Simulation summary

r2SCAN+rVV10 predicts that EuMg3(BF4)8 [P-1] (element: Eu) has a main component V_zz of the europium EFG tensor of -13.30 10²¹ V/m², a η_Q(Eu) of 0.99, a quadrupole coupling of ¹⁵¹Eu of 290.5 MHz and a frequency of ¹⁵¹Eu's highest NQR line of 77 MHz.